Calculated properties

r2SCAN+U gives calcite-type CoCO3 an energy of formation of -1.52 eV per atom. As measured, CoCO3 (R-3c) has a formation enthalpy of -713 kJ/mol, or -1.478 eV/atom (298 K).